DFT results

Task: estimate the DFT (r2SCAN) result for ordered Ta0.75Nb0.25C (Cmmm, orthorhombic).
Answer: ρ_calc 12.74 g/cm3, decomposition energy (negative if stable) 9 meV atom⁻¹, E_coh per atom 8.27 eV atom⁻¹ and D(E_F) 0.31 per eV per atom